Computed values

## In3GaN4 in Cm, N on Ga's site, in equilibrium with the phases into which the crystal would decompose
r2SCAN with HSE06 band edges results
energy of defect formation with the Fermi level at the gap centre: 5.19 eV

## β-TaLi3O4, O_i defect, growth conditions giving the lowest defect formation energy
r2SCAN with HSE06 band edges results
energy of defect formation with the Fermi level at the gap centre: 2.64 eV

## ScCuSrS3 in Cmcm, Mg_Cu defect, growth conditions giving the lowest defect formation energy
r2SCAN with HSE06 band edges results
energy of defect formation with the Fermi level at the gap centre: 0.81 eV

## delta′-SrSiO3 in P21/c, F on O's site, site 4e at 0.4 0.63 0.55, in the growth that favours it most
r2SCAN with HSE06 band edges results
energy of defect formation with the Fermi level at the gap centre: 0.15 eV

## SnO in Pmn21, In on Sn's site, in the growth that favours it most
r2SCAN+rVV10 with HSE06 band edges results
remark: further charges may be stable
energy of defect formation with the Fermi level at the gap centre: 0.91 eV

## Zr2N2Se in P63/mmc, C_N defect, growth conditions giving the lowest defect formation energy
r2SCAN with HSE06 band edges results
energy of defect formation with the Fermi level at the gap centre: 1.57 eV

## K3Na2SnP3 in Cmce, O on P's site, site 16g at 0.16 0.22 0.6, in the growth that favours it most
r2SCAN+rVV10 with HSE06 band edges results
remark: further charges may be stable
energy of defect formation with the Fermi level at the gap centre: 1.52 eV

## MgCu2O4 in I41/a, O_i defect, equilibrated with the crystal's decomposition phases
r2SCAN with HSE06 band edges results
energy of defect formation with the Fermi level at the gap centre: 2.13 eV

## HgBeSe2 in Pna21, interstitial Se, in the growth that favours it most
r2SCAN with HSE06 band edges results
energy of defect formation with the Fermi level at the gap centre: 1.99 eV

## scheelite NbLuO4, V_O defect, growth conditions giving the lowest defect formation energy
r2SCAN with HSE06 band edges results
remark: further charges may be stable
energy of defect formation with the Fermi level at the gap centre: -0.20 eV

## ordered In0.5Al0.5Sb in I-42d, Sb_In defect, growth conditions giving the lowest defect formation energy
r2SCAN+rVV10 with HSE06 band edges results
remark: further charges may be stable
energy of defect formation with the Fermi level at the gap centre: 1.40 eV

## Y3GaS6 in Cmc21, V on Ga's site, in the growth that favours it most
r2SCAN with HSE06 band edges results
energy of defect formation with the Fermi level at the gap centre: 0.83 eV

## Ga3CuAs2Se2 in P-4m2, Se_As defect, growth conditions giving the lowest defect formation energy
r2SCAN with HSE06 band edges results
energy of defect formation with the Fermi level at the gap centre: 0.42 eV

## ordered BeTe0.6Se0.4 in I-4m2, Co_Be defect, 4e site at (0, 0, 0.2), most favorable growth conditions for the defect
r2SCAN with HSE06 band edges results
remark: further charges may be stable
energy of defect formation with the Fermi level at the gap centre: 0.51 eV

## PtZnLa2O6 in P21/c, Pt_La defect, growth conditions giving the lowest defect formation energy
r2SCAN with HSE06 band edges results
remark: further charges may be stable
energy of defect formation with the Fermi level at the gap centre: 2.74 eV

## ThSrRb2S4 in P2/m, F_S defect, 2m site (0.26, 0, 0.7), most favorable growth conditions for the defect
r2SCAN+rVV10 with HSE06 band edges results
remark: further charges may be stable
energy of defect formation with the Fermi level at the gap centre: -0.63 eV